[r2SCAN+rVV10] Rb3Se2S (P-62m): mean phonon frequency (Rb) = 76 cm-1, mean phonon frequency (Se) = 107 cm-1, mean phonon frequency (S) = 182 cm-1
[HSE06] SrCaZnGa (F-43m), on the lattice of SrCaMgGa (remark: doubtful): mean Fermi velocity = 7.289 10⁵ m/s
[r2SCAN+rVV10] Hf0.53Zr0.47O1.333N0.444 glass (remark: a learned potential made the glass): electronic dielectric constant = 5.42, static dielectric constant = 27.2
[r2SCAN+rVV10] NaAgPbCl4 (Imma, orthorhombic): electrons per atom (filled shells, Ag 4d) = 9.9, band centre from the valence band top (filled shells, Ag 4d) = -1.55 eV, electrons per atom (filled shells, Pb 6s) = 2.0, band centre from the valence band top (filled shells, Pb 6s) = -6.23 eV, electrons per atom (filled shells, Pb 6p) = 1.3, electrons per atom (filled shells, Cl 3p) = 5.6
[r2SCAN+rVV10] 72.9ZnO·22.9ZrO2·4.2In2O3 glass (remark: a learned potential made the glass): density = 5.596 g/cm³, Young's modulus = 97.869 GPa, mean coordination of the cations = 4.719, mean bond length = 2.038 Å, formation energy = -2.139 eV/atom
[r2SCAN+U] TlUBr5 (C2/c, monoclinic): energy above hull = 42 meV/atom, density = 5.05 g/cm³
[r²SCAN] Ba2Au2Zn15 (R-3m, rhombohedral): absorption of a small sphere in water (400 to 700 nm) = 12 μm²/μm³, absorption of a small sphere in water (700 to 1350 nm) = 3.1 μm²/μm³
[r2SCAN+rVV10 with HSE06 band edges] SrLaSbTe (R3m), C on Sb's site (remark: further charges may be stable): unpaired electrons (charge 0) = 1, unpaired electrons (charge -1) = 0.00
[r²SCAN] FeNiB (Fmmm, orthorhombic): shear modulus = 130 GPa, Young's modulus = 334 GPa
[r2SCAN with spin–orbit coupling] Ca2Pd3O8 (R-3m, rhombohedral) (remark: The undoped crystal's own electrons and holes change the coefficient by 10 μV/K or more up to 10¹⁹ per cm³ at 900 K, and the second set's often at heavier doping and lower temperature too. Those values, of which some even have their sign reversed, hang on the gap, and on giving electrons and holes the same relaxation time. r2SCAN usually makes a gap too narrow. HSE06 gives these bands a gap of 2.78 eV; The holes are so heavy that they may hop rather than move in bands, which the calculation assumes): undoped Seebeck coefficient (a, 600 K) = -744 μV/K, undoped Seebeck coefficient (a, 900 K) = -493 μV/K, undoped Seebeck coefficient (c, 600 K) = -653 μV/K, undoped Seebeck coefficient (c, 900 K) = -501 μV/K
[MACE-MPA-0 (machine-learned potential)] LaCN2Cl (P21/m, monoclinic), -3.6% biaxial strain parallel to (001), zero out-of-plane strain: energy relative to the unstrained cell = 43.91 meV/atom, mean in-plane stress, positive in tension = -13.61 GPa
[r2SCAN+U shifted to the HSE06 gap] KCeCoF6 (P-31c): refractive index at long wavelengths = 1.43, electronic permittivity = 2.04, refractive index at 589 nm = 1.44, birefringence at long wavelengths = 0.038, birefringence at 589 nm = 0.039, Abbe number = 85